Simulation summary

MgNb3O8 in Cm
functional: r2SCAN
bulk over shear modulus: 2.87
longitudinal sound speed: 6.83 km/s
transverse sound speed: 3.33 km/s
mean sound speed: 3.75 km/s
Debye temperature: 470 K
minimum lattice thermal conductivity: 1.3 W/(m K)

Fm-3m LiCl(100) on F-43m CuI(110)
functional: r2SCAN+rVV10
work of separation: 0.165 J/m²
shortest distance across: 3.33 Å
interface dipole: -0.0519 eV

RbSrUCl6 in P-31c
functional: r2SCAN+U
distance to the next valence band of its spin: 0.00 eV

(P3N5H5Cl4)(P2O2NCl4) in P-1
functional: r2SCAN+rVV10
electrons per atom (filled shells, H 1s): 0.4
band centre from the valence band top (filled shells, H 1s): -6.72 eV
electrons per atom (filled shells, Cl 3p): 5.2
band centre from the valence band top (filled shells, Cl 3p): -2.59 eV

takedaite (calcium orthoborate), (01-12) surface plane, top layer O, then Ca, from the bulk band edges
functional: r2SCAN
surface electron affinity: 0.22 eV

RbZnSb in P-6m2
functional: TASK
theoretical smallest direct gap: 1.379 eV

RuMo2Te4 in P1
functional: r2SCAN+rVV10
electrons per atom (filled shells, Ru 4d): 7.3
band centre from the valence band top (filled shells, Ru 4d): -3.18 eV
electrons per atom (filled shells, Mo 4d): 5.3
band centre from the valence band top (filled shells, Mo 4d): -2.70 eV
electrons per atom (filled shells, Te 5s): 1.8
band centre from the valence band top (filled shells, Te 5s): -11.58 eV

Ca3Lu4O9 in R32
functional: r2SCAN
net magnetic moment: 0.00 μB/atom